Formula & Symmetry & Theory & Remark & Result \\
\hline
Al1 Ba2 Se4 & P2$_{1}$/c & r2SCAN+rVV10 & - & unit cell volume (56 atoms) 1697 Å³; volume per atom 30.31 Å³ \\
As1 Rh1 Te1 & P2$_{1}$3 & r2SCAN+D4 & - & unit-cell volume (Z = 4) 236.0 Å³ \\
In2NP & P-4m2 & r²SCAN & - & unit cell volume (8 atoms) 161.1 Å³ \\
As2 Cs1 Na1 Zn2 & P4mm & HSE & - & unit cell volume 160.2 Å³; number of atoms in the cell 6; volume per atom 26.69 Å³ \\
Br3 Rb1 Sn1 & Pm$\bar{3}$m & TPSS & - & conventional cell volume (Z = 1) 201.7 Å³ \\
La2MgZrO6 & P21/c & r²SCAN & - & unit cell volume 265.2 Å³; number of formula units Z 2 \\
Co2C & Pnnm & r²SCAN & - & volume of the unit cell (Z = 2) 53.69 Å³ \\
La3 Mg2 & I4/mmm & optB86b-vdW & - & unit-cell volume (10 atoms) 313.7 Å³ \\
CuC5N2H5I & P-1 & r2SCAN+rVV10 & - & conventional cell volume (Z = 2) 327.6 Å³; volume per atom 11.70 Å³ \\
B1 C2 Nb1 O1 Ti2 & P$\bar{3}$m1 & r²SCAN & - & unit cell volume (Z = 2) 146.2 Å³ \\
Co3 O8 V3 & R$\bar{3}$m & r²SCAN & - & volume of the unit cell (hexagonal axes) 432.6 Å³; number of atoms in the cell 42 \\
Fe1 Ru2 Si1 & Fm$\bar{3}$m & r²SCAN & - & unit-cell volume 202.6 Å³; number of atoms in the cell 16 \\
ordered Na$_{0.75}$Li$_{0.25}$H & Pm$\bar{3}$m & r2SCAN+D4 & - & unit cell volume 99.44 Å³; number of atoms in the cell 8 \\
kermesite (Sb$_{2}$OS$_{2}$) & - & rev-vdW-DF2 & - & unit cell volume (Z = 4) 436.8 Å³ \\
Ge1 N4 Zn2 Zr1 & P2$_{1}$/c & r²SCAN & - & unit cell volume 409.6 Å³; number of atoms in the cell 32 \\
Ba1 O3 Zr1 & I4/mcm & SevenNet-0 (machine-learned potential) & - & volume of the unit cell 308.0 Å³; number of atoms in the cell 20 \\
Au1 Mg1 Pt1 Ta1 & P4mm & PET-OMat-S (machine-learned potential) & - & unit-cell volume 67.72 Å³; number of formula units Z 1 \\
Ba2 O6 Sn1 Ti1 & P4/mmm & r²SCAN & - & unit cell volume (Z = 1) 134.6 Å³ \\
LiScSiO4 & I-4 & r²SCAN & - & unit cell volume 167.6 Å³; number of formula units Z 2; volume per atom 11.97 Å³ \\
Au1 In2 & I4/mcm & SevenNet-l3i5 (machine-learned potential) & doubtful: it relaxed to a cell whose proportions differ from the given one's by over 8% & unit cell volume 283.7 Å³; number of formula units Z 4 \\
K4CdO3 & Cc & r²SCAN & - & conventional cell volume (32 atoms) 703.0 Å³ \\
Si7 Sn1 & R3 & DFT-LDA & - & volume of the conventional unit cell (hexagonal axes) 455.7 Å³; number of formula units Z 3; volume per atom 18.99 Å³ \\
Sc3Ni2Pt & P-3m1 & GGA-PBEsol & - & unit-cell volume 96.11 Å³; number of formula units Z 1; volume per atom 16.02 Å³ \\
Ag1 Ge2 In2 & I4$_{1}$/amd & PET-OMAD-S (machine-learned potential) & - & volume of the unit cell (20 atoms) 449.8 Å³ \\